Calculated properties

Co₄VZr (space group F4̄3m)
functional: r2SCAN meta-GGA
reflectivity at 450 nm: 60 %
reflectivity at 550 nm: 57 %
reflectivity at 633 nm: 61 %
reflectivity at 650 nm: 62 %

AlRh₃Y₂ (space group R3̄m)
functional: r2SCAN meta-GGA
reflectivity at 450 nm: 59 %
reflectivity at 550 nm: 57 %
reflectivity at 633 nm: 56 %
reflectivity at 650 nm: 56 %

Sn₃Pt₄ScLa₂ (space group P4̄m2)
functional: r2SCAN meta-GGA
reflectivity at 450 nm: 38 %
reflectivity at 550 nm: 44 %
reflectivity at 633 nm: 47 %
reflectivity at 650 nm: 47 %

RhThSi₃ (space group I4mm)
functional: r2SCAN meta-GGA
reflectivity at 450 nm: 51 %
reflectivity at 550 nm: 55 %
reflectivity at 633 nm: 53 %
reflectivity at 650 nm: 53 %

ordered Ba₀.₇₅Ca₀.₂₅B₆ (space group P4/mmm)
functional: r2SCAN meta-GGA
reflectivity at 450 nm: 31 %
reflectivity at 550 nm: 32 %
reflectivity at 633 nm: 31 %
reflectivity at 650 nm: 31 %

LaTa2Ir2 (space group I4/mmm)
functional: r2SCAN meta-GGA
reflectivity at 450 nm: 47 %
reflectivity at 550 nm: 50 %
reflectivity at 633 nm: 50 %
reflectivity at 650 nm: 50 %

In₃PdCa₂ (space group P6₃/mmc)
functional: r2SCAN meta-GGA
reflectivity at 450 nm: 54 %
reflectivity at 550 nm: 58 %
reflectivity at 633 nm: 58 %
reflectivity at 650 nm: 60 %

Pt₂IrSc₅ (space group Pbam)
functional: r2SCAN meta-GGA
reflectivity at 450 nm: 40 %
reflectivity at 550 nm: 48 %
reflectivity at 633 nm: 52 %
reflectivity at 650 nm: 53 %

MgCa₄Sr₄ (space group I4/mmm)
functional: r2SCAN meta-GGA
reflectivity at 450 nm: 59 %
reflectivity at 550 nm: 75 %
reflectivity at 633 nm: 75 %
reflectivity at 650 nm: 75 %

V3Ru3Rh2 (space group Pmmm)
functional: r2SCAN meta-GGA
reflectivity at 450 nm: 69 %
reflectivity at 550 nm: 67 %
reflectivity at 633 nm: 66 %
reflectivity at 650 nm: 66 %

RhCoFe₄Si₂ (space group P4̄m2)
functional: r2SCAN meta-GGA
reflectivity at 450 nm: 54 %
reflectivity at 550 nm: 57 %
reflectivity at 633 nm: 61 %
reflectivity at 650 nm: 61 %

Pd2InAl (space group P21)
functional: r2SCAN meta-GGA
reflectivity at 450 nm: 55 %
reflectivity at 550 nm: 54 %
reflectivity at 633 nm: 54 %
reflectivity at 650 nm: 55 %

Fe2NiAl (space group Immm)
functional: r2SCAN meta-GGA
reflectivity at 450 nm: 48 %
reflectivity at 550 nm: 51 %
reflectivity at 633 nm: 58 %
reflectivity at 650 nm: 59 %

Ir₃Y₃Si (space group C2/m)
functional: r2SCAN meta-GGA
reflectivity at 450 nm: 54 %
reflectivity at 550 nm: 54 %
reflectivity at 633 nm: 58 %
reflectivity at 650 nm: 58 %

Pd₂PuSi₂ (space group I4/mmm)
functional: r2SCAN meta-GGA
reflectivity at 450 nm: 41 %
reflectivity at 550 nm: 51 %
reflectivity at 633 nm: 52 %
reflectivity at 650 nm: 54 %

Mo₂WTe₂S₄ (space group P3m1)
functional: r2SCAN+rVV10
reflectivity at 450 nm: 44 %
reflectivity at 550 nm: 39 %
reflectivity at 633 nm: 39 %
reflectivity at 650 nm: 39 %

Ta6RhPd (space group Pm-3)
functional: r2SCAN meta-GGA
reflectivity at 450 nm: 68 %
reflectivity at 550 nm: 64 %
reflectivity at 633 nm: 64 %
reflectivity at 650 nm: 64 %

Zn₃ScY₂ (space group P3̄m1)
functional: r2SCAN meta-GGA
reflectivity at 450 nm: 46 %
reflectivity at 550 nm: 49 %
reflectivity at 633 nm: 48 %
reflectivity at 650 nm: 47 %

Bi₅La₄Sr (space group Immm)
functional: r2SCAN+rVV10
reflectivity at 450 nm: 36 %
reflectivity at 550 nm: 31 %
reflectivity at 633 nm: 32 %
reflectivity at 650 nm: 32 %

Ga₃Au₃Y (space group P2₁/m)
functional: r2SCAN meta-GGA
reflectivity at 450 nm: 58 %
reflectivity at 550 nm: 59 %
reflectivity at 633 nm: 60 %
reflectivity at 650 nm: 60 %

CuRhNiTa (space group I4̄m2)
functional: r2SCAN meta-GGA
reflectivity at 450 nm: 55 %
reflectivity at 550 nm: 56 %
reflectivity at 633 nm: 53 %
reflectivity at 650 nm: 52 %

W₂Nb (space group P3̄m1)
functional: r2SCAN meta-GGA
reflectivity at 450 nm: 53 %
reflectivity at 550 nm: 55 %
reflectivity at 633 nm: 59 %
reflectivity at 650 nm: 60 %

Au₂PtY (space group I4̄m2)
functional: r2SCAN meta-GGA
reflectivity at 450 nm: 53 %
reflectivity at 550 nm: 52 %
reflectivity at 633 nm: 57 %
reflectivity at 650 nm: 57 %

In₇Sr₂Si (space group P4̄m2)
functional: r2SCAN meta-GGA
reflectivity at 450 nm: 67 %
reflectivity at 550 nm: 57 %
reflectivity at 633 nm: 57 %
reflectivity at 650 nm: 58 %

Al₂C (space group P3̄m1)
functional: r2SCAN meta-GGA
reflectivity at 450 nm: 43 %
reflectivity at 550 nm: 41 %
reflectivity at 633 nm: 40 %
reflectivity at 650 nm: 40 %

Ca2MgAu4Al3 (space group P-4m2)
functional: r2SCAN meta-GGA
reflectivity at 450 nm: 72 %
reflectivity at 550 nm: 73 %
reflectivity at 633 nm: 74 %
reflectivity at 650 nm: 74 %

CrWB (space group Pnma)
functional: r2SCAN meta-GGA
reflectivity at 450 nm: 51 %
reflectivity at 550 nm: 52 %
reflectivity at 633 nm: 54 %
reflectivity at 650 nm: 54 %

AuAg₂GeTe₄ (space group I4̄2m)
functional: r2SCAN+rVV10
reflectivity at 450 nm: 29 %
reflectivity at 550 nm: 22 %
reflectivity at 633 nm: 26 %
reflectivity at 650 nm: 28 %

MgAgZnGa2 (space group Cmcm)
functional: r2SCAN meta-GGA
reflectivity at 450 nm: 76 %
reflectivity at 550 nm: 78 %
reflectivity at 633 nm: 78 %
reflectivity at 650 nm: 78 %

Ti2VMo (space group Fm-3m)
functional: r2SCAN meta-GGA
reflectivity at 450 nm: 52 %
reflectivity at 550 nm: 52 %
reflectivity at 633 nm: 53 %
reflectivity at 650 nm: 53 %

YAu4In (space group Cmmm)
functional: r2SCAN meta-GGA
reflectivity at 450 nm: 57 %
reflectivity at 550 nm: 61 %
reflectivity at 633 nm: 61 %
reflectivity at 650 nm: 61 %

IrMgAs (space group P6̄2m)
functional: r2SCAN meta-GGA
reflectivity at 450 nm: 35 %
reflectivity at 550 nm: 45 %
reflectivity at 633 nm: 51 %
reflectivity at 650 nm: 52 %